| formula | symmetry | theory | result |
|---|---|---|---|
| akimotoite (MgSiO3) | R-3, #148 | rev-vdW-DF2 | unit-cell volume (hexagonal axes) 268.2 Å³; number of formula units Z 6 |
| MoW4Nb | C2/m, #12 | r2SCAN meta-GGA | unit-cell volume (Z = 2) 193.7 Å³; volume per atom 16.14 Å³ |
| RhHfGe | P-62m, #189 | r2SCAN meta-GGA | unit-cell volume (9 atoms) 146.7 Å³ |
| HgLi2SiSe4 | I-42m, #121 | DFT (PBEsol) | unit cell volume 376.1 Å³; number of formula units Z 2; volume per atom 23.51 Å³ |
| Na2Te7 | R-3, #148 | r²SCAN+rVV10 | unit cell volume (hexagonal axes, 27 atoms) 939.6 Å³ |
| NbSSe | P63mc | PBE+D3(BJ) | volume of the conventional unit cell (6 atoms) 120.3 Å³; volume per atom 20.05 Å³ |
| Na4K2RbCsSe4 | I4mm, #107 | r2SCAN meta-GGA | cell volume V 737.9 Å³; number of formula units Z 2; volume per atom 30.75 Å³ |
| Fe4TbP12 | Im-3, #204 | DFT (PBE) | unit cell volume 471.2 Å³; number of formula units Z 2; volume per atom 13.86 Å³ |